First-principles data

BaCaMg2In2 in P-3m1 by DFT-r2SCAN -> formation enthalpy -0.42 eV per atom
Fe2S3Ta in P21/m, monoclinic by r2SCAN+rVV10 -> formation enthalpy -0.68 eV per atom
Au3Nb10RhTa2 in Pmmm, orthorhombic by DFT-r2SCAN -> formation enthalpy -0.17 eV per atom
RbNa2AgO2 in Pnnm by DFT-PBEsol -> formation enthalpy -1.00 eV per atom
HfTaRu2 in Fm-3m by DFT-r2SCAN -> formation enthalpy -0.59 eV per atom
Np2RbSe6Tl3 in C2/m, monoclinic by r2SCAN+rVV10 -> formation enthalpy -1.16 eV per atom
WZn6 in Fm-3m, cubic by DFT-r2SCAN -> formation enthalpy 0.03 eV per atom
Ti5Re4Cu in P4/mmm by DFT-r2SCAN -> formation enthalpy -0.39 eV per atom
K2O2Zn in Ibam, orthorhombic by DFT-r2SCAN -> formation enthalpy -1.48 eV per atom
BaBiO6V in P312, trigonal by DFT-PBEsol -> formation enthalpy -1.96 eV per atom
Hf3SnO in Cmcm by DFT-r2SCAN -> formation enthalpy -1.23 eV per atom
C3Ge2Si4Sn in Cm, monoclinic by PET-MAD-S 1.6 (machine-learned potential) -> formation enthalpy 0.29 eV per atom
Ca2Pt4AuGe3 in P-4m2 by DFT-r2SCAN -> formation enthalpy -0.75 eV per atom
Ba2CdF2Se2 in P-4m2, tetragonal by DFT-r2SCAN -> formation enthalpy -2.70 eV per atom
Ru2GaAl in P4/mmm by DFT-r2SCAN -> formation enthalpy -0.53 eV per atom
Re3Si5Tb2 in P4/mnc, tetragonal by DFT-r2SCAN -> formation enthalpy -0.64 eV per atom
Co4FeIn5 in P4/mmm, tetragonal by DFT-r2SCAN -> formation enthalpy 0.21 eV per atom
GeNiO5Ru in P-1, triclinic by r2SCAN+U -> formation enthalpy -1.41 eV per atom
Mg6Zn4CdSi in Cmmm by DFT-PBEsol -> formation enthalpy -0.03 eV per atom
L21 Co2FeIn by DFT-r2SCAN -> formation enthalpy 0.02 eV per atom
BiCuTe3 in Cmc21, orthorhombic by optB86b-vdW (remark: doubtful: it includes the strain energy of another functional's geometry) -> formation enthalpy -0.05 eV per atom
CoPt5 in P4/mmm by DFT-r2SCAN -> formation enthalpy -0.07 eV per atom
Y2Ag2ZrTiS8 in C2/m by MS0 (remark: doubtful: it includes the strain energy of another functional's geometry) -> formation enthalpy -1.51 eV per atom
SrGe(PO4)2 in C2/c by DFT-r2SCAN -> formation enthalpy -2.55 eV per atom